Calculated properties

Crystal  Symmetry  Functional  Remark  Result
Pb3HfTi2O9  Cmmm, orthorhombic  DFT (PBEsol)  -  volume of the unit cell 381.0 Å³; number of formula units Z 2; volume per atom 12.70 Å³
MnNi3Ga2  P-3m1  DFT (r2SCAN)  -  conventional cell volume (6 atoms) 71.94 Å³
La2Zn12Al5  R-3m, rhombohedral  DFT (r2SCAN)  -  unit-cell volume (hexagonal axes, Z = 3) 958.7 Å³
Ba3GaN3  P63/m, hexagonal  DFT (LDA)  -  unit cell volume (Z = 2) 301.5 Å³
SrLaMg2Ru  P4/mmm, tetragonal  DFT (r2SCAN)  -  unit-cell volume 147.3 Å³; number of formula units Z 1
Fe2SiO4  Pnma, orthorhombic  hybrid DFT (HSE06)  -  unit cell volume 307.7 Å³; number of atoms in the cell 28
CoAl  R-3m, rhombohedral  MACE-MPA-0 (machine-learned potential)  -  volume of the conventional unit cell (hexagonal axes) 73.17 Å³; number of atoms in the cell 6
CuZnO2  P-4m2, tetragonal  SevenNet-l3i5 (machine-learned potential)  -  unit cell volume 96.33 Å³; number of formula units Z 2
ordered Al0.125In0.875P0.25Sb0.75  Pm, monoclinic  PET-OMat-S (machine-learned potential)  -  unit cell volume (16 atoms) 529.3 Å³
Ba5OSe4  Immm  DFT (PBEsol)  -  cell volume V (20 atoms) 641.1 Å³
ordered CoPTe0.625Se0.375  P1, triclinic  DFT (r2SCAN)  doubtful: the cell isn't fully relaxed  cell volume (24 atoms) 386.6 Å³; volume per atom 16.11 Å³
Co2TiSi2  I4/mmm, tetragonal  DFT (r2SCAN)  -  unit cell volume 125.6 Å³; number of formula units Z 2; volume per atom 12.56 Å³
Ba2ZrSnO6  Fm-3m  MACE-MPA-0 (machine-learned potential)  -  conventional cell volume (Z = 4) 600.0 Å³; volume per atom 15.00 Å³
MoAg  Cmmm, orthorhombic  DFT (r2SCAN)  -  unit cell volume 64.84 Å³; number of atoms in the cell 4
Ta2Os  P-3m1, trigonal  r2SCAN-L  -  volume of the unit cell (6 atoms) 99.75 Å³
Sr4AsP3F4  Cm, monoclinic  r2SCAN+D3(BJ)  -  cell volume V 462.4 Å³; number of formula units Z 2
InSiSe3  P-31m, trigonal  r2SCAN+rVV10  -  cell volume V (10 atoms) 249.9 Å³
Sc3AsSe3  I4132, cubic  r2SCAN+rVV10  -  conventional cell volume (56 atoms) 1284 Å³; volume per atom 22.92 Å³
Ag3LaAs2  P-3m1, trigonal  r2SCAN+D3(BJ)  -  unit cell volume (6 atoms) 123.7 Å³; volume per atom 20.62 Å³
PrAsTe  Pnma, orthorhombic  r2SCAN+rVV10  -  unit cell volume (Z = 4) 330.8 Å³
ScPt2Sn  Fm-3m, cubic  DFT (r2SCAN)  -  volume of the unit cell 284.5 Å³; number of formula units Z 4
Ca4Nb2O9  P3c1, trigonal  DFT (r2SCAN)  -  volume of the unit cell 394.8 Å³; number of formula units Z 2
Gd2W3O12  Pbcn, orthorhombic  r2SCAN+U  -  volume of the unit cell 1486 Å³; number of atoms in the cell 68
scheelite LiYF4  -  hybrid DFT (HSE06)  -  conventional cell volume 287.8 Å³; number of formula units Z 4